{"formula": "hafnium nitride (100)/ferroelectric orthorhombic zirconia(100) stack", "xc": "r²SCAN+rVV10", "remark": "this method failed a lab check: work of separation", "W_sep [J/m2]": 2.23}
{"formula": "SmRh(110)/titanium nitride (100) stack, fit 2", "xc": "r²SCAN+rVV10", "W_sep [J/m2]": 1.79, "minimum atom–atom distance between film and substrate [Å]": 2.05, "contact potential [eV]": 0.711}
{"formula": "MgCu2(110)/aluminum arsenide (110) stack", "xc": "r²SCAN+rVV10", "remark": "this method failed a lab check: work of separation", "W_sep [J/m2]": 1.70}
{"formula": "yttrium fluoride (101)/Zn3Mo2O9(001) stack", "xc": "r²SCAN+rVV10", "W_sep [J/m2]": 0.873, "minimum atom–atom distance between film and substrate [Å]": 1.98, "interface dipole Δ [eV]": -0.980}
{"formula": "tantalum disulfide (0001)/titanium nitride (100) stack", "xc": "r²SCAN+rVV10", "W_sep [J/m2]": 1.70, "minimum atom–atom distance between film and substrate [Å]": 2.56, "contact potential [eV]": 3.36}
{"formula": "HoTl(110)/gadolinium titanate (110) stack", "xc": "r²SCAN+rVV10", "remark": "this method failed a lab check: work of separation", "W_sep [J/m2]": 1.60}
{"formula": "ruthenium monosilicide (110)/AlGaAs2(100) [zincblende (110)] stack", "xc": "r²SCAN+rVV10", "W_sep [J/m2]": 2.11, "minimum atom–atom distance between film and substrate [Å]": 2.35, "interface dipole Δ [eV]": 0.48}
{"formula": "Pm-3m YbHg(111) on C2/m MnPS3(001)", "xc": "r²SCAN+rVV10", "remark": "this method failed a lab check: work of separation", "W_sep [J/m2]": 0.90}